Calculated properties

r²SCAN gives V2NiGe (#123) a V 3d PDOS at E_F (states/eV/V atom) of 0.50, a Ni 3d PDOS at E_F (states/eV/Ni atom) of 0.49, a Ge 4s PDOS at E_F (states/eV/Ge atom) of 0.004 and a Ge 4p PDOS at E_F (states/eV/Ge atom) of 0.14.

r²SCAN gives Pt4AuZn10 (R-3m) a spectral width of the hyperbolic regime of 0.00 eV and a mean ε2 over 800–2500 nm (interband only, no Drude term) of 34.